Task: estimate the r²SCAN+U result for CrTi2O5 (space group #10).
Answer: total magnetic moment 0.00 μB/formula unit

Task: estimate the BEEF-vdW result for Fe4PtNi5 (space group #12).
Answer: total magnetic moment 14.36 μB/formula unit

Task: estimate the DFT-r2SCAN result for BaMnSO2 (space group #123).
Answer: total magnetic moment 0.00 μB/formula unit

Task: estimate the DFT-r2SCAN result for FeCo2NiN (space group P4/mmm).
Answer: total magnetic moment 6.68 μB/formula unit

Task: estimate the DFT-r2SCAN result for Th2Ru2Al (space group #71).
Answer: total magnetic moment 0.00 μB/formula unit

Q: What does DFT-r2SCAN give for FeMn3Ni3 (space group P1)?
A: The total magnetic moment is 0.00 μB/formula unit.

Q: What does DFT-HSE06 give for H6VO3F3 (space group #160) (remark: other calculations of this phase find no net moment)?
A: The total magnetic moment is 2.00 μB/formula unit.

Task: estimate the r²SCAN+U result for MgTi2O4 (space group #1).
Answer: total magnetic moment 0.00 μB/formula unit

Task: estimate the r²SCAN+U result for TlMnMoO6 (space group P312).
Answer: total magnetic moment 3.26 μB/formula unit

Q: What does r²SCAN+rVV10 give for V3Fe5 (space group #155) (remark: doubtful; another spin order may be lower)?
A: The total magnetic moment is 6.42 μB/formula unit.

Q: What does MS-PBEl give for Co2Pt (space group #63)?
A: The total magnetic moment is 4.03 μB/formula unit.

Task: estimate the DFT-r2SCAN result for NbO (niobium monoxide) (space group #221).
Answer: total magnetic moment 0.00 μB/formula unit

Task: estimate the rev-vdW-DF2 result for Ba3PtI4 (space group #164).
Answer: total magnetic moment 0.00 μB/formula unit

Task: estimate the DFT-r2SCAN result for Mg2VSbO6 (space group R3).
Answer: total magnetic moment 0.00 μB/formula unit

Q: What does DFT-r2SCAN give for Sc2Co12Ge7 (space group #174)?
A: The total magnetic moment is 0.00 μB/formula unit.

Task: estimate the DFT-r2SCAN result for TmCo4B (space group P6/mmm) (remark: 4f moments left out; the magnetic order is undecided).
Answer: total magnetic moment 4.51 μB/formula unit